Compound	Theory	Remark	Result
molybdenum disulfide monolayer/niobium(100)	r2SCAN+rVV10 with HSE06 band edges	the sheet didn't stay whole; this method failed a lab check: a barrier's change between two contacts, against spectra	electron barrier 0.826 eV; hole barrier 1.25 eV
P63/mmc La(0001) on P-3m1 SrZn2P2(0001)	r2SCAN+rVV10 with HSE06 band edges	this method failed a lab check: a barrier's change between two metals on one substrate	electron barrier 0.414 eV; hole barrier 1.03 eV
ZrRh3(111) (Pm-3m) on yttrium disilicate (110) (C2/m)	r2SCAN+rVV10 with HSE06 band edges	this method failed a lab check: a barrier's change between two metals on one substrate	electron barrier 2.43 eV; hole barrier 4.19 eV
InGaAs2(110) with an iridium monosilicide overlayer	r2SCAN with HSE06 band edges	this method failed a lab check: a barrier's change between two contacts on one III–V crystal; this method failed a lab check: a barrier's change between two nitrides or other such compounds on Si or Ge	electron barrier -0.227 eV; hole barrier 0.745 eV
YAs on ZnSe(001)	r2SCAN with HSE06 band edges	this method failed a lab check: a barrier's change between two contacts on one III–V crystal; this method failed a lab check: a barrier's change between two nitrides or other such compounds on Si or Ge	electron barrier 0.99 eV; hole barrier 1.30 eV
copper(111) (Fm-3m) on hexaindium heptasulfide (001) (P2_1/m)	r2SCAN+rVV10 with HSE06 band edges	this method failed a lab check: a barrier's change between two metals on one substrate	electron barrier 0.0314 eV; hole barrier 0.674 eV
CuPd(110)/aluminum fluoride (11−20)	r2SCAN+rVV10 with HSE06 band edges	-	electron barrier 1.73 eV
yttrium antimonide (100) (Fm-3m) on hafnium silicate (110) (I4_1/amd)	r2SCAN+rVV10 with HSE06 band edges	this method failed a lab check: a barrier's change between two metals on one substrate	electron barrier 2.16 eV; hole barrier 5.13 eV
P63/mmc Ti2AlC(0001) on P63mc BeO(10-10)	r2SCAN+rVV10 with HSE06 band edges	this method failed a lab check: a barrier's change between two metals on one substrate	electron barrier 4.55 eV; hole barrier 5.05 eV
P-6m2 WC(11-20) on Cmc21 K2Se3(110)	r2SCAN+rVV10 with HSE06 band edges	this method failed a lab check: a barrier's change between two metals on one substrate	electron barrier 1.07 eV; hole barrier 0.42 eV
germanium selenide monolayer/ruthenium dioxide (110)	r2SCAN+rVV10 with HSE06 band edges	the sheet didn't stay whole; this method failed a lab check: a barrier's change between two contacts, against spectra	electron barrier 1.11 eV; hole barrier 0.761 eV
Fm-3m ScAs(100) on R-3m CsICl2(11-20)	r2SCAN+rVV10 with HSE06 band edges	this method failed a lab check: a barrier's change between two metals on one substrate	electron barrier 1.00 eV; hole barrier 2.21 eV
titanium(0001) (P6_3/mmc) on Li2PdO2(011) (Immm)	r2SCAN+rVV10 with HSE06 band edges	this method failed a lab check: a barrier's change between two metals on one substrate	electron barrier 0.830 eV; hole barrier 2.42 eV
monolayer SnSe2 on Pt(111)	r2SCAN+rVV10 with HSE06 band edges	this method failed a lab check: a barrier's change between two contacts, against spectra	electron barrier 0.096 eV; hole barrier 1.339 eV
NbPt2 on diamond(111)	r2SCAN with HSE06 band edges	this method failed its lab check	electron barrier 4.26 eV; hole barrier 1.04 eV
lithium(110) (Im-3m) on ScPdSb(110) (F-43m)	r2SCAN+rVV10 with HSE06 band edges	this method failed a lab check: a barrier's change between two metals on one substrate	electron barrier 0.404 eV; hole barrier -0.00368 eV